In₂F₃ in C2/m, #12, (110) face, top layer F, then In, from the bulk band edges / HSE06 / surface ionization potential (IP): 5.12 eV
CaScO(BO₃) in Pnma, #62, (010) face, top layer half a layer of CaScO(BO3), then CaScO(BO3), from the bulk band edges / HSE06 / surface ionization potential (IP): 6.18 eV
BaPt2S3 in P41212, (101) surface, ending in half a plane of Pt over Ba, from the bulk band edges / HSE06 / surface ionization potential (IP): 4.32 eV
Cs2CaCl2I2 in I4/mmm, (100) surface, 8.1 Å film / GAM / surface ionization potential (IP): 5.00 eV